DFT results

Formula & Symmetry & System & Functional & Remark & Result \\
\hline
hexagonal CdSe & - & under uniaxial strain of +2.4% in the [1-100] direction, other dimensions fixed & MACE-MPA-0+D3(BJ) (machine-learned potential) & - & strain-induced change in total energy 3.073 meV atom⁻¹; uniaxial stress (+ tensile, − compressive) 1.404 GPa \\
HfMg2BiO6 & No. 146 & - & DFT-r2SCAN & - & B_0 140 GPa \\
CoNb2Ti & No. 44 & - & MACE-MPA-0 (machine-learned potential) & - & Voigt–Reuss–Hill shear modulus 32.68 GPa; isotropic Young's modulus in the Voigt–Reuss–Hill (VRH) scheme 92.49 GPa; isotropic Poisson ratio (VRH) 0.415; longitudinal acoustic velocity (polycrystalline average) 5.403 km s⁻¹; transverse acoustic velocity v_T in polycrystalline form 2.059 km s⁻¹; Debye temperature Θ_D from the average sound velocity 277.4 K \\
alpha-PbO & P4/nmm & - & HSE06+SOC & - & undoped conductivity σ along lattice vector a divided by scattering time τ at 900 K 0.00011 ×10¹⁸ per Ω m s; conductivity-to-relaxation-time ratio (undoped, c direction, 900 K) 0.00011 ×10¹⁸ per Ω m s \\
AuBaP & No. 187 & - & DFT-PBEsol & - & mean atomic volume 24.8 Å3/atom \\
PdLaSb3 & No. 57 & - & r2SCAN+rVV10 & - & net magnetic moment μ 0.00 μB/atom \\
GaNi9Sb2 & No. 123 & - & DFT-r2SCAN & - & G 87.8 GPa; Young's modulus (Y) 229 GPa; Poisson ratio (ν) 0.30; ρ 9.67 g/cm3; bulk modulus B 194 GPa; universal anisotropic index 0.17 \\
WScC2 & No. 194 & - & DFT-r2SCAN & - & scandium electric field gradient (V_zz) 1.05 ×10²¹ V/m²; η of the EFG at Sc 0.00; magnitude of the Sc quadrupole coupling constant 5.60 MHz; highest nuclear quadrupole resonance frequency of scandium 1.20 MHz; tungsten electric field gradient (V_zz) -13.6 ×10²¹ V/m²; η of the EFG at W 0.00 \\
KH7C3O3 & No. 12 & - & r2SCAN+rVV10 & - & calculated bandgap energy 4.39 eV \\
amorphous N38Si37C25 at 2.584 g/cm³ & - & - & r2SCAN+rVV10 & a learned potential made the glass & Young's modulus (Y) 214.292 GPa; average coordination number 3.373; mean bond length ⟨d⟩ 1.746 Å; formation energy E_f -0.446 eV atom⁻¹; hydrostatic stress (compression positive) -5.779 GPa \\
AlAg3Co4 & No. 8 & - & PBEsol+DMFT & - & highest long-lived on-site d-electron moment in the paramagnetic (PM) phase 1.181 μB; instantaneous d-shell moment (maximum over sites) 1.712 μB; quasiparticle mass renormalization 2.772 \\
Ca3AuGa3 & C2/m & - & DFT-r2SCAN & - & heat of formation -0.62 eV atom⁻¹ \\
Sn4SbTe2Se & No. 10 & - & r2SCAN+rVV10 & - & volume-specific absorption cross-section σ_abs/V of a small sphere in H₂O (400–700 nm) 8.5 μm²/μm³; volume-specific absorption cross-section σ_abs/V of a small sphere in H₂O (700–1350 nm) 2.0 μm²/μm³ \\
CoNiPr2O6 & No. 148 & - & r2SCAN+U & - & average Bader volume of Pr 16.0 Å^3; average Bader volume of Ni 7.7 Å^3; average Bader volume of Co 6.6 Å^3; average Bader volume of O 11.0 Å^3 \\
TmSI & No. 59 & - & r2SCAN+rVV10 shifted to the HSE06 gap & - & RI at 589 nm (along a) 2.35; n_b(589 nm) 2.27; index of refraction for c-polarized light (589 nm) 2.23 \\
Sn3PtRh2La3 & No. 189 & (10-10) slab, film thickness 19.4 Å & DFT-r2SCAN & - & density of states within about 0.2 eV of the Fermi energy 0.552 states/eV per atom \\
AlNbPd2 & No. 123 & (103) slab & DFT-r2SCAN & - & specific surface energy 1.89 J m-2 \\
ScBi3Se6 & No. 11 & holes & HSE06+SOC & - & thermopower at room temperature for a doping level of 1e+18 cm⁻³ 482 μV/K; thermopower at room temperature for a doping level of 1e+19 cm⁻³ 287 μV/K; thermopower at room temperature for a doping level of 1e+20 cm⁻³ 110 μV/K; thermopower at room temperature for a doping level of 1e+21 cm⁻³ 34 μV/K \\
NaZr2Cl6 & P-31m & on the lattice of NaTi2Cl6 & DFT-HSE06 & - & calculated bandgap energy 0.00 eV \\
AgScY2N & No. 123 & - & DFT-r2SCAN & - & heat of formation -0.93 eV atom⁻¹ \\
CoPd3 & R-3m & at 15 GPa & DFT-PBEsol & - & calculated bandgap energy 0.00 eV \\
α-quartz SiO2 & P3221 & C on Si's site next to a vacancy of O & PBE0 & C_Si–v_O(0) may not be converged; C_Si–v_O(0) has rearranged away from the named sites & binding energy of the complex (> 0 is attractive) for C(Si)^0 + v(O)^0 ⇌ (C(Si)-v(O))^0 0.62 eV \\
Sn2Al3Nb15 & No. 10 & - & DFT-r2SCAN & - & B_0 166 GPa \\
Ga4Cu3MgSr2 & No. 115 & - & DFT-r2SCAN & - & 3d orbital population per Cu atom (occupied states) 9.7; occupied Cu 3d band center relative to the Fermi level -3.09 eV; 4s orbital population per Ga atom (occupied states) 1.5; occupied Ga 4s band center relative to the Fermi level -6.08 eV; 4p orbital population per Ga atom (occupied states) 2.8; occupied Ga 4p band center relative to the Fermi level -2.12 eV \\
C32H24N6O2 & No. 2 & - & r2SCAN+SOC & - & energy separation of the spin-split valence bands 0.00 meV; VB spin-splitting coefficient α 0.00 eV Å; CB spin splitting 0.00 meV; CB spin-splitting coefficient α 0.00 eV Å \\
InSc4SbN2 & No. 187 & - & DFT-r2SCAN & - & Sc 3d partial density of states at the Fermi level per eV per Sc atom 0.74; In 5s partial density of states at the Fermi level per eV per In atom 0.034; In 5p partial density of states at the Fermi level per eV per In atom 0.20; Sb 5s partial density of states at the Fermi level per eV per Sb atom 0.016; Sb 5p partial density of states at the Fermi level per eV per Sb atom 0.37; N 2p partial density of states at the Fermi level per eV per N atom 0.041 \\
Pt2PdCo2 & No. 12 & - & r2SCAN+SOC & - & spin-only magnetisation 0.89 T \\
PtRh2Ca6 & No. 71 & - & DFT-r2SCAN & - & volume-specific absorption cross-section σ_abs/V of a small sphere in H₂O (400–700 nm) 25 μm²/μm³; volume-specific absorption cross-section σ_abs/V of a small sphere in H₂O (700–1350 nm) 7.3 μm²/μm³ \\
SnIn2Pd3Sc3 & No. 38 & - & DFT-r2SCAN & - & indium electric field gradient (V_zz) 8.59 ×10²¹ V/m²; η of the EFG at In 0.76; magnitude of the In quadrupole coupling constant 160 MHz; highest nuclear quadrupole resonance frequency of indium 25.4 MHz; tin electric field gradient (V_zz) 12.9 ×10²¹ V/m²; η of the EFG at Sn 0.40 \\
cubic GaP & - & at 600 kelvin & DFT-r2SCAN & - & median mean free path Λ of thermal energy carriers 270 nm; median v_g (heat carriers) 3.3 km s⁻¹; median lifetime of heat-carrying phonons 72 ps \\
TiBa5N4F2 & No. 38 & - & DFT-r2SCAN & - & 2p orbital population per F atom (occupied states) 5.7; occupied F 2p band center relative to the valence band maximum -6.33 eV \\
hexagonal CdS(11-20) contacted by cubic TmAu(110) & - & - & r2SCAN+rVV10 with HSE06 band edges & this method failed a lab check: a barrier's change between two metals on one substrate; 4f levels left out & Schottky barrier to the conduction band -0.201 eV; Schottky barrier to the valence band 2.39 eV \\